formula  space group  experiment  method  result
Ti-Ru-Rh compound Ti<sub>5</sub>Ru<sub>4</sub>Rh  P4/mmm  -  r2SCAN  electron phonon coupling lambda 0.33; three lowest branches share of lambda 42 %; superconducting temperature 0.00 K; superconducting temperature anisotropic 0.17 K; Sommerfeld coefficient with phonon enhancement 13 mJ/(K² mol of formula units); states of both spins at Fermi level 0.40 per eV per atom
BaCu2Sb2  P4/nmm  -  r2SCAN  electron phonon coupling lambda 0.28; three lowest branches share of lambda 22 %; superconducting temperature 0.00 K; superconducting temperature anisotropic 0.00 K; Sommerfeld coefficient with phonon enhancement 4.5 mJ/(K² mol of formula units); states of both spins at Fermi level 0.30 per eV per atom
DyZn5  P6/mmm  -  r2SCAN  electron phonon coupling lambda 0.43; three lowest branches share of lambda 39 %; superconducting temperature without 4f moments 0.33 K; superconducting temperature anisotropic without 4f moments 0.38 K; superconducting temperature by McMillan's formula without 4f moments 0.37 K; superconducting temperature by Allen and Dynes formula without 4f moments 0.38 K
PrAgSb<sub>2</sub> (praseodymium silver antimonide)  P4/nmm  -  r2SCAN  electron phonon coupling lambda 0.33; three lowest branches share of lambda 9 %; superconducting temperature without 4f moments 0.00 K; superconducting temperature anisotropic without 4f moments 0.44 K; Sommerfeld coefficient with phonon enhancement 3.1 mJ/(K² mol of formula units); states of both spins at Fermi level 0.25 per eV per atom
SrNi<sub>3</sub>Ge<sub>2</sub> (strontium nickel germanide)  P6<sub>3</sub>/mmc  -  r2SCAN  electron phonon coupling lambda 0.25; three lowest branches share of lambda 23 %; superconducting temperature 0.00 K; superconducting temperature anisotropic 0.00 K; Sommerfeld coefficient with phonon enhancement 7.6 mJ/(K² mol of formula units); states of both spins at Fermi level 0.43 per eV per atom
Co-Pt compound CoPt  Pmma  -  PBEsol  electron phonon coupling lambda (carriers by spin, minority) 0.44; transport electron phonon coupling (carriers by spin, minority) 0.52
Ta2Te3  C2/m  -  PBEsol+SOC  electron phonon coupling lambda 0.43; three lowest branches share of lambda 17 %; superconducting temperature 0.32 K; superconducting temperature anisotropic 0.38 K; superconducting temperature by McMillan's formula 0.38 K; superconducting temperature by Allen and Dynes formula 0.38 K
TiTaC<sub>2</sub> (titanium tantalum carbide)  R-3m  -  PBEsol+SOC  electron phonon coupling lambda 0.48; three lowest branches share of lambda 35 %; superconducting temperature 2.1 K; superconducting temperature anisotropic 2.3 K; superconducting temperature by McMillan's formula 2.6 K; superconducting temperature by Allen and Dynes formula 2.6 K
Pd<sub>6</sub>AlSe<sub>2</sub> (palladium aluminum selenide)  I4mm  -  r2SCAN  electron phonon coupling lambda 0.51; three lowest branches share of lambda 39 %; superconducting temperature 0.70 K; superconducting temperature anisotropic 0.84 K; superconducting temperature by McMillan's formula 0.82 K; superconducting temperature by Allen and Dynes formula 0.84 K
Ti2InC  P63/mmc  superconducting temperature 3.1 K  r2SCAN  electron phonon coupling lambda 0.13; three lowest branches share of lambda 8 %; superconducting temperature 0.00 K; superconducting temperature anisotropic 0.00 K; Sommerfeld coefficient with phonon enhancement 3.0 mJ/(K² mol of formula units); states of both spins at Fermi level 0.28 per eV per atom
YRhGa  Pnma  -  r2SCAN  electron phonon coupling lambda 0.58; three lowest branches share of lambda 29 %; superconducting temperature 1.6 K; superconducting temperature anisotropic 1.7 K; superconducting temperature by McMillan's formula 1.8 K; superconducting temperature by Allen and Dynes formula 1.9 K
ZrAl3-type Pd<sub>3</sub>In  I4/mmm  -  r2SCAN  electron phonon coupling lambda 0.08; three lowest branches share of lambda 27 %; superconducting temperature 0.00 K; superconducting temperature anisotropic 0.00 K; Sommerfeld coefficient with phonon enhancement 1.6 mJ/(K² mol of formula units); states of both spins at Fermi level 0.16 per eV per atom